| crystal | symmetry | theory | result |
|---|---|---|---|
| PdCu3Au4 | P4/mmm | r²SCAN | volume per atom 14.9 Å³/atom |
| Ba3Sc2F12 | P4/mbm, tetragonal | r²SCAN | Froehlich coupling parameter of the electron polaron 15.4; dimensionless Fröhlich hole–phonon coupling constant 12.0; mean LO phonon frequency ω_LO 44 meV |